At the r2SCAN+SOC level, a substitutional Ga impurity at the Al site in hexagonal Ti3Ir2NiAl3 (P-62m) (on 1 of 9 sublattice sites) (remark: doubtful: it includes the strain energy of another functional's geometry) shows a substitution energy E_sub of 0.1 eV.

According to HSE06, hexagonal SnVS2Se2 (P-6m2) has a theoretical VBM–CBM gap of 0.0 eV.

According to r2SCAN shifted to the HSE06 gap, monoclinic Rb2Ag(SCN)3 (P2_1/c) has a threshold energy for direct absorption of 1 per micrometer of 4.46 eV, a theoretical absorption onset relative to the band gap of 0.18 eV, a threshold energy for direct absorption of 10 per micrometer of 4.90 eV, a direct absorption coefficient at 589 nm of 0.00 per μm and an ideal solar cell efficiency for a 0.5 μm thick absorber with direct absorption only of 0.0 %.

At the PBEsol+DMFT level, TiCrSb (Pnma) (on the lattice of ZrCrSb) shows a largest local d moment surviving at long times in the paramagnet of 3.285 μ_B and a largest instantaneous d-electron local moment of 3.609 μ_B.

At the r2SCAN level, cubic Sr7Ca (Fm-3m) shows a mean Sr Bader volume of 51.8 Å3 and a mean Ca Bader volume of 77.8 Å3.

According to HSE06, a neutral Zr vacancy (site 2 of 2) in rhombohedral Zr2Ti2CrN5 (R3m) (supercell of 40 atoms) has a largest atomic spin magnetic moment of 2.583 μ_B.

At the HSE06 level, antisite Sn on the In sublattice in tetragonal MgIn2SnAs4 (I-42m) shows a (+/0) defect level above the top of the valence band of 0.92 eV and a (+/0) defect level below the bottom of the conduction band of 0.00 eV.

At the r2SCAN level, trigonal NaZnAlF6 (P-31c) shows an EFG tensor eigenvalue V_zz for F of -6.38 ×10²¹ V/m² and an EFG asymmetry parameter η at the F site of 0.69.

At the r2SCAN+U level, trigonal KMnCrF6 (P-31c) shows a net magnetic moment μ of 0.9 μ_B/atom.

According to r2SCAN+U, the (1 1 2) facet of orthorhombic nickel sulfate (Cmcm) (O termination above O and O) has an E_surf of 0.7 J m-2.

According to r2SCAN, NaCl-type thulium nitride has a CBM effective mass of 0.20 m_e.

At the r2SCAN level, monoclinic BaNb3O7N (Cm) shows a b-axis electron effective mass of 0.38 m_e and an electron mass parallel to the c-axis of 1.1 m_e.

According to r2SCAN+U ΔSCF, scaled to measurement, trigonal BaSrSF2 (P3m1) has an estimated lowest 4f→5d absorption energy of Ce³⁺ of 3.33 eV.

At the r2SCAN level, the (1 0 0) facet of cubic Ti3Co20B6 (Fm-3m) shows an E_surf of 2.8 J m-2.

At the r2SCAN+rVV10 level, triclinic Gd2NBr3 (P-1) (at a temperature of 600 K) shows an intragrain lattice thermal conductivity along a for a grain size of 100 nm of 0.46 W/m-K, a lattice contribution to the thermal conductivity along b within one grain of size 100 nm of 0.49 W/m-K and an intragranular κ_lat along the c axis (grain size 100 nm) of 0.68 W/m-K.

According to HISS, orthorhombic Mg2Si3 (Pnnm) has a theoretical VBM–CBM gap of 0.0 eV.